Simulation summary

[MACE-MPA-0 (machine-learned potential)] CdIn2SiO6 (R3, no. 146): unit cell volume (hexagonal axes, 30 atoms) = 355.2 Å³, volume per atom = 11.84 Å³
[MACE-MPA-0 (machine-learned potential)] Pb2SnTiO6 (P4/mmm, no. 123): unit-cell volume (Z = 1) = 132.4 Å³, volume per atom = 13.24 Å³